TiZn2Al (P4/mmm) / OFR2 / unit cell volume (Z = 1): 58.23 Å³ / volume per atom: 14.56 Å³
Ti₂Ni₂YLa₃O₁₂ (P1̄, triclinic) / r2SCAN / volume of the unit cell (40 atoms): 477.6 Å³
Na₆TeO₆ (P2₁/c, monoclinic) / r2SCAN / unit cell volume: 336.2 Å³ / number of formula units Z: 2 / volume per atom: 12.93 Å³
Al₂ZnBa (R3̄m, rhombohedral) / r²SCAN+D3(BJ)-ATM / unit cell volume (hexagonal axes): 309.4 Å³ / number of formula units Z: 3
Zn₃CdO₄ (Pm, monoclinic) / MACE-MPA-0 (machine-learned potential) / unit cell volume: 107.6 Å³ / number of formula units Z: 1 / volume per atom: 13.45 Å³
MoCuS₂ (P2₁/m, monoclinic) / r²SCAN+rVV10 / cell volume (32 atoms): 520.0 Å³
CrHf₂N₃ (Immm, orthorhombic) / HISS (remark: doubtful) / unit cell volume: 134.1 Å³ / number of formula units Z: 2 / volume per atom: 11.18 Å³
Al₅GaInAs₇ (R3m, rhombohedral) / GFN1-xTB (tight binding) / cell volume V (hexagonal axes): 946.1 Å³ / number of atoms in the cell: 42 / volume per atom: 22.53 Å³
RbHf2Ti3C4O2 (P-3m1) / r2SCAN / unit cell volume (Z = 1): 145.0 Å³
ThCa₂I₆ (P2/m, monoclinic) / r²SCAN+rVV10 / volume of the unit cell: 712.8 Å³ / number of formula units Z: 2
Zr₂SrBaO₆ (Amm2, orthorhombic) / PBEsol / unit cell volume: 287.8 Å³ / number of formula units Z: 2
Nb₃HfC₃Si (R3m, rhombohedral) / HSE06 / unit cell volume (hexagonal axes, Z = 3): 308.8 Å³
WPbF₆ (Fm3̄m, cubic) / rSCAN / volume of the conventional unit cell: 690.4 Å³ / number of formula units Z: 4 / volume per atom: 21.58 Å³
Ga₃PAs₂ (P6₃mc, hexagonal) / GFN1-xTB (tight binding) / unit cell volume (Z = 2): 281.9 Å³
ZnBe₃RbPAs₂ (Pmm2, orthorhombic) / PBEsol+D3(BJ)+U / unit cell volume: 136.1 Å³ / number of atoms in the cell: 8
hexagonal Sb2Te (P-3m1) / rVV10 / volume of the unit cell (Z = 3): 303.0 Å³ / volume per atom: 33.67 Å³
Tl₂TeI₆ (P2₁/c, monoclinic) / r²SCAN-L / unit cell volume (Z = 2): 765.7 Å³
Au₂PtHf (P4/mmm, tetragonal) / LDA / cell volume V: 67.93 Å³ / number of atoms in the cell: 4
Al₁₂Mg₁₆Tm (I4̄3m, cubic) / r2SCAN / conventional cell volume: 1140 Å³ / number of atoms in the cell: 58
HgK₂Te₂ (C2/m, monoclinic) / HSE06 / unit-cell volume: 460.7 Å³ / number of atoms in the cell: 10 / volume per atom: 46.07 Å³
Cu₃PtTa₂ (R3̄m, rhombohedral) / r2SCAN / cell volume (hexagonal axes, Z = 3): 254.6 Å³
Sn₂GeSi₅ (Pm, monoclinic) / SevenNet-l3i5 (machine-learned potential) / cell volume: 193.7 Å³ / number of formula units Z: 1 / volume per atom: 24.22 Å³
Bi₃Rh₂Ca₃ (Cmcm, orthorhombic) / r²SCAN+rVV10 / unit-cell volume (Z = 4): 804.2 Å³ / volume per atom: 25.13 Å³
AlCo₂Te (I4/mmm, tetragonal) / r2SCAN / volume of the conventional unit cell (Z = 4): 272.3 Å³
La₄SbP₂Te (P2/m, monoclinic) / PBEsol / unit cell volume: 237.6 Å³ / number of atoms in the cell: 8
BaNb3O7N (Cm) / HSE06 / unit cell volume (Z = 4): 709.4 Å³ / volume per atom: 14.78 Å³
WTaO₄ (Pmn2₁, orthorhombic) / r2SCAN / volume of the conventional unit cell (Z = 2): 136.5 Å³
demicheleite-(I) (BiSI) / r²SCANh / unit cell volume: 391.6 Å³ / number of atoms in the cell: 12
Rh₃Mn₂Sb (P3̄m1, trigonal) / AM05 / unit cell volume: 87.22 Å³ / number of formula units Z: 1
PtAgRbF₆ (P312, trigonal) / r²SCAN-L / unit cell volume (Z = 1): 171.4 Å³
CuBiBaF₇ (P1, triclinic) / r2SCAN / unit-cell volume: 286.8 Å³ / number of formula units Z: 2 / volume per atom: 14.34 Å³
FeCo2 (P21/m) / MACE-MPA-0 (machine-learned potential) / unit-cell volume: 68.11 Å³ / number of atoms in the cell: 6